First-principles data

Task: estimate the HSE06 hybrid DFT result for a fluorine substitutional on oxygen next to interstitial nitrogen (F_O–Nᵢ) in monoclinic hafnium oxide (remark: F_O–N_i can rearrange into a lower defect).
Answer: spin magnetic moment in the +4 charge state 0 Bohr magnetons, spin magnetic moment in the +3 charge state 1 Bohr magnetons, spin magnetic moment in the +2 charge state 0 Bohr magnetons and spin magnetic moment in the 0 charge state 0 Bohr magnetons

Q: What does HSE06 hybrid DFT give for Ca on Ga's site next to In on Ga's site in wurtzite GaN (P63mc)?
A: The spin magnetic moment in the +1 charge state is 2 Bohr magnetons, the spin magnetic moment in the 0 charge state is 1 Bohr magnetons and the spin magnetic moment in the -1 charge state is 0 Bohr magnetons.